(31-1)-oriented Ca2Ti3O8 surface [C2/m]; r²SCAN+U; surface ionization potential 6.87 eV
BaCaSn [Pnma], electrons; r²SCAN + SOC (remark: The undoped crystal's own electrons and holes change the coefficient by 10 μV/K or more up to 10¹⁸ per cm³ at 600 K and up to 10¹⁹ at 900 K, and the second set's often at heavier doping and lower temperature too. Those values hang on the gap, and on giving electrons and holes the same relaxation time. r2SCAN usually makes a gap too narrow. HSE06 gives these bands a gap of 0.57 eV); maximum PF/τ at 900 K 20 ×10¹⁰ W/(m K² s)
CrNi2Cu [P4/mmm]; r2SCAN meta-GGA; volume-normalised absorption cross-section of a small spherical particle in water over 400–700 nm 11 μm²/μm³; volume-normalised absorption cross-section of a small spherical particle in water over 700–1350 nm 3.0 μm²/μm³
Bi4GeSe7 [P-3m1]; r²SCAN + SOC (remark: The undoped crystal's own electrons and holes change the coefficient by 10 μV/K or more up to 10¹⁸ per cm³ at 300 K, up to 10¹⁹ at 600 K and up to 10²⁰ at 900 K, and the second set's often at heavier doping and lower temperature too. Those values, of which some even have their sign reversed, hang on the gap, and on giving electrons and holes the same relaxation time. r2SCAN usually makes a gap too narrow. HSE06 gives these bands a gap of 0.23 eV); n_i(300 K) 1.9e+17 cm⁻³; n_i(600 K) 3.6e+18 cm⁻³; n_i(900 K) 1.7e+19 cm⁻³